formula	symmetry	system	method	remark	result
Mg6TiO8	Fm-3m	Al on Mg's site	r2SCAN with HSE06 band edges	-	donor level (+/0) above E_v 4.66 eV; donor ionization energy (+/0) 0.81 eV
Cd2BeO3	Cmc21, No. 36	native Be interstitial (Be_i)	DFT-HSE06	further charges may be stable	double donor level (2+/+) above E_v 2.03 eV; double donor level (2+/+) below E_c 0.12 eV; donor level (+/0) above E_v 2.12 eV; donor ionization energy (+/0) 0.03 eV
ordered Hf0.5Zr0.5O2	Pc, No. 7	Al-on-Zr substitution neighboring a Ta-on-Hf substitution (Al_Zr–Ta_Hf), long-range-ordered alloy	DFT-HSE06	the host may rearrange around Al_Zr–Ta_Hf(+2)	double donor level (2+/+) above E_v 0.41 eV; double donor level (2+/+) below E_c 5.17 eV
ferroelectric orthorhombic hafnium oxide	-	Sr-on-Hf substitution (Sr_Hf)	DFT-r2SCAN	-	transition level (0/2-) above E_v 0.35 eV